First-principles data

Within PET-OMat-S (machine-learned potential), Sb2AlP3 [I-4m2, no. 119] is found to have a bulk modulus B0 of 53 GPa.
SrCuMn2O6 [Cmmm, no. 65] was studied in r2SCAN+U, where its net spin moment equals 0.50 μB/atom.
LaNiGa3 [I4mm, no. 107] was studied in DFT-r2SCAN, where its theoretical density equals 7.21 g/cm³, its ΔE vs. competing phases equals -6 meV/atom, its cohesive energy (E_coh) equals 4.09 eV/atom and its Fermi-level density of states equals 0.46 per eV per atom.
Lu3AgAu2In3 [P-62m] was studied in DFT-r2SCAN, where its calculated band gap Eg equals 0.00 eV.